Compound & Space group & Functional & Remark & Longitudinal wave speed c$_{L}$ in a polycrystal [km s⁻¹] & Polycrystalline shear wave velocity [km s⁻¹] & Debye temperature derived from elastic moduli [K] & observed \\
\hline
cubic MgScCu$_{4}$ & F$\bar{4}$3m, cubic & PET-OMat-S (machine-learned potential) & - & 5.031 & 2.673 & 363.8 & - \\
hexagonal TaNb$_{5}$Te$_{6}$ & P$\bar{6}$2m, hexagonal & GGA-PBEsol & - & 4.955 & 2.756 & 331.4 & - \\
triclinic TaNb$_{7}$AlGaGe$_{2}$ & P1, triclinic & GGA-PBEsol & - & 6.035 & 3.390 & 439.3 & - \\
Fe7Ni3 & C2/m & GGA-PBEsol & - & 5.060 & 2.823 & 423.6 & Fe0.7Ni0.3 (alloy, fcc, Fm-3m): longitudinal speed of sound = 4.65 km/s (polycrystal, 298 K, austenitic, 30% Ni, ultrasonic), transverse speed of sound = 2.69 km/s (polycrystal, 298 K, austenitic, 30% Ni, ultrasonic) \\
Ca6TaSO7 & F-43m & CHGNet 0.3.0 (machine-learned potential) & - & 5.324 & 2.684 & 351.3 & - \\
orthorhombic Ga$_{3}$B$_{2}$P$_{5}$ & Imm2, orthorhombic & HISS & - & 7.768 & 4.766 & 618.7 & - \\
cubic NiAl$_{7}$ & Fm$\bar{3}$m, cubic & PET-OMat-S (machine-learned potential) & - & 6.206 & 2.974 & 401.6 & - \\
In3GaSbAs3 & Amm2 & HSE & - & 4.207 & 2.368 & 256.5 & - \\
monoclinic ordered GaP$_{0.4}$As$_{0.6}$ & C2, monoclinic & GGA-PBEsol & - & 5.314 & 3.103 & 368.0 & - \\
monoclinic HfTi$_{3}$Ta$_{4}$Cr$_{4}$ & P2/m, monoclinic & GGA-PBEsol & - & 4.922 & 2.353 & 317.2 & - \\
monoclinic MnFeB$_{8}$ & P2/m, monoclinic & GGA-PBEsol & - & 11.33 & 7.030 & 1202 & - \\
cubic perovskite BaSiO$_{3}$ & Pm$\bar{3}$m, cubic & rigid-ion Morse (force field) & - & 6.947 & 3.508 & 521.1 & - \\
cubic Y$_{2}$Ni$_{6}$B & Fm$\bar{3}$m, cubic & SevenNet-l3i5 (machine-learned potential) & doubtful: the cell is unstable against strain in DFT & 4.863 & 1.985 & 283.1 & - \\
monoclinic Mg$_{2}$SiTe$_{3}$Se & Cm, monoclinic & GGA-PBEsol & - & 2.977 & 1.497 & 158.0 & - \\
AgCu4Sn & F-43m & SevenNet-l3i5 (machine-learned potential) & - & 4.032 & 1.658 & 228.8 & - \\
Cs2TaI6 & Fm-3m & PET-OMat-S (machine-learned potential) & - & 1.448 & 0.678 & 63.14 & - \\